DFT results

Q: What does r2SCAN+rVV10 give for AgCoF6 (silver cobalt fluoride) (P-1, no. 2)?
A: The magnetic moment is 0.00 μB per formula unit.

Q: What does r²SCAN give for Ca3MoO5 (calcium molybdenum oxide) (Pnma, no. 62)?
A: The magnetic moment is 0.00 μB per formula unit.

Task: estimate the r2SCAN+rVV10 result for Rb3As2Cl9 (Pnma, no. 62).
Answer: magnetic moment 0.00 μB per formula unit

Task: estimate the PBE result for AuIO4 (C2/c, no. 15).
Answer: magnetic moment 0.00 μB per formula unit

Task: estimate the r²SCAN result for V6PtSi (vanadium platinum silicide) (Pm-3, no. 200).
Answer: magnetic moment 0.00 μB per formula unit

Q: What does r²SCAN give for LaSiO3F (P-62c, no. 190)?
A: The magnetic moment is 0.00 μB per formula unit.

Task: estimate the r²SCAN result for Fe5Ga3 intermetallic (I4/mmm, no. 139).
Answer: magnetic moment 12.87 μB per formula unit

Task: estimate the r2SCAN+U result for Ba3MnRu2O9 (barium manganese ruthenium oxide) (P-3m1, no. 164).
Answer: magnetic moment 11.00 μB per formula unit

Task: estimate the r2SCAN0 result for BaSr23Zr4O32 (Cmmm).
Answer: magnetic moment 0.00 μB per formula unit

Task: estimate the r²SCAN result for V3Zn2Al7 intermetallic (P4/mmm, no. 123).
Answer: magnetic moment 0.00 μB per formula unit

Task: estimate the r2SCAN+rVV10 result for Ba4HgSn6 intermetallic (P-6m2, no. 187).
Answer: magnetic moment 0.00 μB per formula unit

Q: What does r2SCAN+SOC give for Sc2CoIn intermetallic (P4/mmm, no. 123)?
A: The magnetic moment is 0.93 μB per formula unit.